Calculated properties

| Compound | Symmetry | Theory | Change in cohesive energy on going from DFT to diffusion QMC [eV per atom] |
|---|---|---|---|
| O3-ScNaO₂ | R3̄m | diffusion Monte Carlo on cohesion (with LDA's fixed nodes, against r²SCAN) | -0.07 |
| Ca₃SbN | Pm3̄m | diffusion Monte Carlo on cohesion (with LDA's fixed nodes, against r²SCAN+rVV10) | -0.39 |
| YZrO2N | P63cm | diffusion Monte Carlo on cohesion (with LDA's fixed nodes, against r²SCAN) | 0.16 |
| Zr₆BeBr₁₂ | R3̄ | diffusion Monte Carlo on cohesion (with LDA's fixed nodes, against r²SCAN+rVV10) | -0.24 |
| CaLiP | Pnma | diffusion Monte Carlo on cohesion (with LDA's fixed nodes, against r²SCAN) | -0.12 |